Simulation summary

With DFT-PBEsol, we obtain for Eu3HgSTe3 in R3m, #160 a unit cell volume (hexagonal axes, Z = 3) of 703.5 Å³.
Calculations on IrBiS in P213 with PET-MAD-S 1.6 (machine-learned potential) yield a unit cell volume of 237.2 Å³ and a number of formula units Z of 4.
Calculations on HfWV2Si4 in Pmm2, #25 with DFT-PBEsol yield a unit cell volume (8 atoms) of 115.2 Å³.
With DFT-PBE, we obtain for Sc2CdSnO6 in P-6m2 a unit cell volume of 138.0 Å³ and a number of formula units Z of 1.
Calculations on manganese(II) oxide in Cmc21, #36 with r²SCANh (remark: doubtful: it relaxed to a cell whose proportions differ from the given one's by over 8%) yield a unit cell volume (Z = 4) of 104.1 Å³ and a volume per atom of 13.01 Å³.
With DFT-r2SCAN, we obtain for In2Ga2SbAs3 in P4mm, #99 a unit cell volume of 183.8 Å³ and a number of atoms in the cell of 8.
Calculations on Zr3CTe in Cmcm, #63 with DFT-PBEsol yield a unit cell volume (20 atoms) of 365.4 Å³.
Calculations on La2MgPdO6 in P21/c, #14 with DFT-r2SCAN yield a unit cell volume (Z = 2) of 246.4 Å³ and a volume per atom of 12.32 Å³.